First-principles data

| formula | space group | theory | result |
|---|---|---|---|
| wurtzite CdSe | P63mc | PBEsol | cell volume (4 atoms) 112.1 Å³ |
| NaMg2PBr2 | P-3m1 | r²SCAN+rVV10 | cell volume (Z = 1) 134.7 Å³ |
| CsKMg(CO3)2 | R-3m | HSE06+D3 | cell volume (hexagonal axes) 885.1 Å³; number of formula units Z 6; volume per atom 13.41 Å³ |
| Mg6Ga2N | Fm-3m | PBEsol | cell volume 630.6 Å³; number of atoms in the cell 36; volume per atom 17.52 Å³ |
| rock-salt LuS | - | PBE | cell volume (8 atoms) 155.4 Å³ |
| SrMg6AlIn | P4mm | MACE-MPA-0 (machine-learned potential) | cell volume (9 atoms) 226.1 Å³ |
| Cu2HgSiSeS3 | Cm | PBEsol | cell volume 312.5 Å³; number of formula units Z 2 |
| TaCrGa | Imma | r2SCAN | cell volume (Z = 4) 178.2 Å³ |
| Li4BiCu3Sb6S14 | P3 | r2SCAN | cell volume 615.2 Å³; number of atoms in the cell 28 |
| Ce2O2Te | I4/mmm | r2SCAN | cell volume 212.6 Å³; number of atoms in the cell 10 |
| BaPbHfNbO6 | P42/mmc | r2SCAN | cell volume (Z = 2) 277.8 Å³ |
| Cs3K2P4 | C2/m | r²SCAN+rVV10 | cell volume (Z = 2) 593.5 Å³ |